First-principles data

At the TPSS level, Al2Ga2N2PAs in Amm2 (Amm2 order with 50% unlike pairs) shows a N(E) within ~0.4 eV of E$_F$ of 0.095 states/eV per atom. At the DFT-r2SCAN level, As$_\text{Si}$ (next to 3 Si, 5 Ta and 2 V) in Ta$_4$V$_2$Si$_5$ in C2/c, No. 15 (sublattice concentration 1/20) shows a N(E) within ~0.4 eV of E$_F$ of 0.526 states/eV per atom. At the rMS-RPBEl level, In$_3$S$_4$ in Fd$\bar{3}$m, No. 227 shows a N(E) within ~0.4 eV of E$_F$ of 0.335 states/eV per atom. At the DFT-r2SCAN level, SrFeN2 in Cmce (+0.75% biaxial strain in the (100) plane) shows a N(E) within ~0.4 eV of E$_F$ of 0.606 states/eV per atom, an elastic strain energy of 0.901 meV atom⁻¹ and a mean in-plane stress σ$_∥$ (positive = tensile) of 1.581 GPa.